r2SCAN+rVV10 run on Mg2Cd2Te3Se [C2] finished: unit cell volume = 514.1 Å³, number of formula units Z = 2
SevenNet-0 (machine-learned potential) run on PdMg3 [Pm-3m] finished: unit cell volume = 73.68 Å³, number of atoms in the cell = 4
r2SCAN meta-GGA run on Rh3IrZn [C2/m] finished: cell volume V = 275.8 Å³, number of atoms in the cell = 20, volume per atom = 13.79 Å³
r2SCAN meta-GGA run on GaBr2O4(ClO2) [P2_1] finished: volume of the conventional unit cell = 351.4 Å³, number of formula units Z = 2
HSE03 run on MgTiAg4 [Cmmm] finished: unit-cell volume = 208.2 Å³, number of atoms in the cell = 12
DFT-LDA run on AlTi [Cmme] finished: volume of the unit cell = 125.3 Å³, number of atoms in the cell = 8
r2SCAN meta-GGA run on CsRb2TaSe4 [I-42m] finished: volume of the conventional unit cell = 609.2 Å³, number of atoms in the cell = 16, volume per atom = 38.08 Å³
DFT-LDA run on hexagonal tungsten disilicide finished: volume of the conventional unit cell (9 atoms) = 118.0 Å³